Calculated properties

crystal  space group  theory  result
cesium mercury molybdenum chloride CsHgMoCl<sub>6</sub>  P312  r2SCAN+U+rVV10  m<sub>h</sub> (∥ ab) 4.6 m_e
intermetallic Ba<sub>2</sub>SrPd<sub>2</sub>  Immm  r²SCAN  5p orbital population per Ba atom (occupied states) 6.0; centre of gravity of the occupied Ba 5p states with respect to the Fermi energy -14.21 eV; 4d orbital population per Pd atom (occupied states) 9.7; centre of gravity of the occupied Pd 4d states with respect to the Fermi energy -2.60 eV